{"formula": "Y4Co3Ga", "sg": "Pmm2", "xc": "HSEsol", "net moment per formula unit [μB]": 2.43}